First-principles data

Formula  Symmetry  Functional  Result
TiAg$_2$TeO$_6$  R3  r²SCAN  position of the strongest Raman peak 643 cm-1; percent area of the most intense Raman band 49; Raman efficiency (strongest line) 2600 ×10⁻⁹ per cm per sr; Raman scattering efficiency dS/dΩ summed over all modes 5300 ×10⁻⁹ per cm per sr; average electronic contribution to the dielectric constant 5.12
BaTiGe3O9  P-6c2  r²SCAN  position of the strongest Raman peak 503 cm-1; percent area of the most intense Raman band 24; Raman efficiency (strongest line) 120 ×10⁻⁹ per cm per sr; Raman scattering efficiency dS/dΩ summed over all modes 510 ×10⁻⁹ per cm per sr; average electronic contribution to the dielectric constant 3.42
AlScSe3  Ama2  r²SCAN+rVV10 and r²SCAN  position of the strongest Raman peak 81 cm-1; percent area of the most intense Raman band 21; Raman efficiency (strongest line) 740 ×10⁻⁹ per cm per sr; Raman scattering efficiency dS/dΩ summed over all modes 3400 ×10⁻⁹ per cm per sr; average electronic contribution to the dielectric constant 5.92
TaAu$_3$Te$_4$  P$\bar{4}$3m  r²SCAN+rVV10 and r²SCAN  position of the strongest Raman peak 160 cm-1; percent area of the most intense Raman band 51; Raman efficiency (strongest line) 8700 ×10⁻⁹ per cm per sr; Raman scattering efficiency dS/dΩ summed over all modes 17000 ×10⁻⁹ per cm per sr; average electronic contribution to the dielectric constant 9.64
Zn2MoO4(SeO3)  P21  r²SCAN  position of the strongest Raman peak 947 cm-1; percent area of the most intense Raman band 22; Raman efficiency (strongest line) 260 ×10⁻⁹ per cm per sr; Raman scattering efficiency dS/dΩ summed over all modes 1200 ×10⁻⁹ per cm per sr; average electronic contribution to the dielectric constant 3.57
TiS  P63/mmc  r²SCAN  position of the strongest Raman peak 282 cm-1
beta-Al$_2$Ca$_3$N$_4$  -  r²SCAN  position of the strongest Raman peak 244 cm-1; percent area of the most intense Raman band 13; Raman efficiency (strongest line) 35 ×10⁻⁹ per cm per sr; Raman scattering efficiency dS/dΩ summed over all modes 260 ×10⁻⁹ per cm per sr; average electronic contribution to the dielectric constant 5.05
AgBF$_4$  Pnma  r²SCAN  position of the strongest Raman peak 776 cm-1; percent area of the most intense Raman band 52; Raman efficiency (strongest line) 15 ×10⁻⁹ per cm per sr; Raman scattering efficiency dS/dΩ summed over all modes 30 ×10⁻⁹ per cm per sr; average electronic contribution to the dielectric constant 2.25
BaB12H12  P31c  r²SCAN  position of the strongest Raman peak 2593 cm-1; percent area of the most intense Raman band 26; Raman efficiency (strongest line) 240 ×10⁻⁹ per cm per sr; Raman scattering efficiency dS/dΩ summed over all modes 950 ×10⁻⁹ per cm per sr; average electronic contribution to the dielectric constant 2.82
Zr$_3$Ca$_5$F$_{22}$  P2$_1$2$_1$2  r²SCAN  position of the strongest Raman peak 548 cm-1; percent area of the most intense Raman band 30; Raman efficiency (strongest line) 22 ×10⁻⁹ per cm per sr; Raman scattering efficiency dS/dΩ summed over all modes 72 ×10⁻⁹ per cm per sr; average electronic contribution to the dielectric constant 2.47
sulvanite Cu3VS4  P-43m  r²SCAN  position of the strongest Raman peak 396 cm-1; percent area of the most intense Raman band 53; Raman efficiency (strongest line) 3200 ×10⁻⁹ per cm per sr; Raman scattering efficiency dS/dΩ summed over all modes 6000 ×10⁻⁹ per cm per sr; average electronic contribution to the dielectric constant 6.84
Al4C2SeS  I-4  r²SCAN  position of the strongest Raman peak 371 cm-1; percent area of the most intense Raman band 23; Raman efficiency (strongest line) 62 ×10⁻⁹ per cm per sr; Raman scattering efficiency dS/dΩ summed over all modes 270 ×10⁻⁹ per cm per sr; average electronic contribution to the dielectric constant 6.32
ZrBa$_2$Se$_2$S$_2$  I4/mmm  r²SCAN+rVV10 and r²SCAN  position of the strongest Raman peak 189 cm-1; percent area of the most intense Raman band 90; Raman efficiency (strongest line) 1300 ×10⁻⁹ per cm per sr; Raman scattering efficiency dS/dΩ summed over all modes 1400 ×10⁻⁹ per cm per sr; average electronic contribution to the dielectric constant 6.99
Mg6SnO8  Fm-3m  r²SCAN  position of the strongest Raman peak 637 cm-1; percent area of the most intense Raman band 88; Raman efficiency (strongest line) 86 ×10⁻⁹ per cm per sr; Raman scattering efficiency dS/dΩ summed over all modes 98 ×10⁻⁹ per cm per sr; average electronic contribution to the dielectric constant 3.08